{"formula": "RbMgInF6", "sg": "F-43m", "xc": "DFT-r2SCAN", "unit cell volume (36 atoms) [Å³]": 545.4, "volume per atom [Å³]": 15.15}